Crystal; Space group; System; Functional; Result
(010) orthorhombic Ag2Zr(SeO3)2F2 surface; No. 64; terminated by AgO over Se; r²SCAN; "displacement of surface oxygen atoms away from the middle of the slab 0.00 Å; displacement of surface silver atoms away from the middle of the slab 0.05 Å"
TmBi2O4Br; P4/mmm; (001) surface, ending in half a plane of Br over Bi; r²SCAN; displacement of surface bromine atoms away from the middle of the slab -0.27 Å
ZnBeSe2; P-4m2; (112) surface, ending in Se over ZnBe; r²SCAN; displacement of surface selenium atoms away from the middle of the slab 0.13 Å
(001) α-vanadyl sulfate surface; -; terminated by O over 4 O; r2SCAN+U+rVV10; displacement of surface oxygen atoms away from the middle of the slab 0.06 Å
(001) monoclinic Ag4OF2 surface; No. 12; terminated by a half-occupied layer of O over Ag; r²SCAN; displacement of surface oxygen atoms away from the middle of the slab -0.44 Å
(100) tetragonal HfAu surface; No. 129; terminated by a half-occupied layer of HfAu over HfAu; r²SCAN; "displacement of surface hafnium atoms away from the middle of the slab -0.28 Å; displacement of surface gold atoms away from the middle of the slab -0.14 Å"
orthorhombic barium cuprate (BaCuO2); No. 63; (111) surface, terminated by a half-occupied layer of Cu over O; r²SCAN; displacement of surface copper atoms away from the middle of the slab -0.25 Å
(010) monoclinic AgZnInSe3 surface; No. 8; terminated by AgZnInSe3 over AgZnInSe3; r2SCAN+rVV10; "displacement of surface silver atoms away from the middle of the slab -0.60 Å; displacement of surface zinc atoms away from the middle of the slab -0.60 Å; displacement of surface indium atoms away from the middle of the slab -0.49 Å"
(001) orthorhombic YMg5Rh6 surface; No. 65; terminated by a half-occupied layer of YMg2 over 3 Rh; r²SCAN; "displacement of surface yttrium atoms away from the middle of the slab -0.10 Å; displacement of surface magnesium atoms away from the middle of the slab -0.22 Å"
(331) cubic lead fluoride surface; -; terminated by F over Pb; r²SCAN; displacement of surface fluorine atoms away from the middle of the slab -0.23 Å
(111) monoclinic UH8C14O6 surface; No. 12; terminated by O over H; r2SCAN+rVV10; displacement of surface oxygen atoms away from the middle of the slab -0.40 Å
(110) orthorhombic BaTe2O6 surface; No. 63; terminated by O (out of BaO) over Te, 2 O, Ba (out of BaO) and 2 O; r²SCAN; displacement of surface oxygen atoms away from the middle of the slab -0.21 Å
K3BAs2; C2/c; (11-1) surface, ending in K over As; r2SCAN+rVV10; displacement of surface potassium atoms away from the middle of the slab -0.30 Å
(010) monoclinic Ni5Pt surface; No. 12; terminated by 2 Ni over NiPt; r²SCAN; displacement of surface nickel atoms away from the middle of the slab -0.15 Å
(001) monoclinic HfPdGe surface; No. 11; terminated by HfPdGe over Pd; r²SCAN; "displacement of surface palladium atoms away from the middle of the slab -0.03 Å; displacement of surface germanium atoms away from the middle of the slab 0.21 Å; displacement of surface hafnium atoms away from the middle of the slab -0.20 Å"
(100) monoclinic Cu2MoO5 surface; No. 12; terminated by 2 O over Cu; r²SCAN; displacement of surface oxygen atoms away from the middle of the slab -0.14 Å
(100) tetragonal Ba6Fe8S15 surface; No. 87; terminated by S over a half-occupied layer of Ba, 2 S and 2 Fe; r²SCAN; displacement of surface sulfur atoms away from the middle of the slab 0.01 Å
(0001) hexagonal Sc5Si3 surface; No. 193; terminated by a half-occupied layer of Sc over Sc3Si3; r²SCAN; displacement of surface scandium atoms away from the middle of the slab -0.12 Å
C; Fd-3m; (100) surface, ending in C over C; r²SCAN; displacement of surface carbon atoms away from the middle of the slab -0.17 Å
(112) tetragonal SrIr2GaSi surface; No. 129; terminated by Si over Ir; r²SCAN; displacement of surface silicon atoms away from the middle of the slab -0.25 Å
(1-10) triclinic Lu3CuO6 surface; No. 2; terminated by O over O and O; r²SCAN; displacement of surface oxygen atoms away from the middle of the slab -0.01 Å
(112) orthorhombic TiW3 surface; No. 71; terminated by TiW3 over TiW3; r²SCAN; "displacement of surface tungsten atoms away from the middle of the slab -0.08 Å; displacement of surface titanium atoms away from the middle of the slab 0.01 Å"
BZT (barium zinc tantalate); -; (0001) surface, terminated by a half-occupied layer of Zn over Ba; r²SCAN; displacement of surface zinc atoms away from the middle of the slab -0.66 Å
(10-10) trigonal Fe2ScF9 surface; No. 164; terminated by a half-occupied layer of F over FeF, 2 F and ScF; r2SCAN+U; displacement of surface fluorine atoms away from the middle of the slab 0.57 Å